Computed values

compound, space group, theory, remark, result
C4H12CuN2O6, C2/c, r2SCAN+rVV10, -, convex hull distance ΔE_hull 125 meV/atom; cohesive energy Ec 4.27 eV per atom; volumetric mass density 2.08 g/cm^3
Hf5CsN6, "R-3m, no. 166", r2SCAN meta-GGA, -, V/N 13.3 Å^3/atom
AlIn2NAs2, "Cm, no. 8", r2SCAN meta-GGA, -, mean N-site bond distance (CN = 4) 2.155 Å
RhAsO4, "I4_1md, no. 109", r2SCAN+SOC, "The undoped crystal's own electrons and holes change the coefficient by 10 μV/K or more up to 10¹⁹ per cm³ at 300 K, up to 10²⁰ at 600 K and up to 10²¹ at 900 K, and the second set's often at heavier doping and lower temperature too. Those values, of which some even have their sign reversed, hang on the gap, and on giving electrons and holes the same relaxation time. r2SCAN usually makes a gap too narrow. HSE06 gives these bands a gap of 1.50 eV", undoped Seebeck coefficient α at 300 K (scattering rate ∝ DOS) -463 μV/K; undoped Seebeck coefficient α at 600 K (scattering rate ∝ DOS) -256 μV/K; undoped Seebeck coefficient α at 900 K (scattering rate ∝ DOS) -187 μV/K